Crystal & Space group & Case & Theory & Formation energy (charge +2, Fermi level at VBM) [eV] & Formation energy (charge +1, Fermi level at VBM) [eV] & Formation energy (charge 0, Fermi level at VBM) [eV] & Formation energy (charge -1, Fermi level at VBM) [eV] \\
\hline
GaSr$_{3}$N$_{3}$ & No. 176 & N-on-Ga antisite defect (NGa), optimal growth conditions for forming the defect & r²SCAN with HSE06 band edges & 0.63 & 1.96 & 3.07 & 4.98 \\